{"formula": "IrSnTe", "sg": "P2_1/c, No. 14", "xc": "r2SCAN", "unit cell volume [Å³]": 272.3, "number of formula units Z": 4, "volume per atom [Å³]": 22.69}
{"formula": "IrNaS2", "sg": "R-3m, No. 166", "xc": "PBEsol", "cell volume V (hexagonal axes, 12 atoms) [Å³]": 210.6}